r2SCAN meta-GGA run on Fr₂Rb₂Se (R3̄m) finished: total magnetic moment per formula unit = 0.00 μB
rev-vdW-DF2 run on TiS₃ (P2₁/m) finished: net magnetic moment = 0.00 μB per formula unit
GGA-PBEsol run on MgVF₅ (C2/c) (remark: other calculations of this phase find no net moment) finished: magnetic moment per formula unit = 2.00 μB
r2SCAN meta-GGA run on Y₂MnRh₄B₄ (Fmmm) finished: total spin moment = 0.00 μB per formula unit
HSE06 hybrid DFT run on MnPbSeTe (Pmn2₁) (remark: not the ground state) finished: total moment μ_tot = 5.00 μB per formula unit
r2SCAN+U run on FeSbO₃F (Amm2) finished: magnetic moment per formula unit = 0.00 μB
r2SCAN meta-GGA run on Na₃CrNp₃S₈ (R3̄m) finished: magnetic moment = 14.00 μB/formula unit
r2SCAN meta-GGA run on Sr₃O₂ (P2₁/c) (remark: the magnetic order is undecided) finished: total spin moment = 0.08 μB/formula unit
r2SCAN+rVV10 run on ZrAu2AsP (P3m1) finished: total magnetic moment per formula unit = 0.00 μB
GGA-PBE run on Ni₃B₄ (Immm) finished: net moment = 0.00 μB/formula unit
r2SCAN+rVV10 run on Cu₂PuBr₆ (P2₁/c) finished: total magnetic moment = 4.00 μB per formula unit
r2SCAN meta-GGA run on Sr₃AlWN₅ (P2₁/c) finished: total spin moment = 0.00 μB per formula unit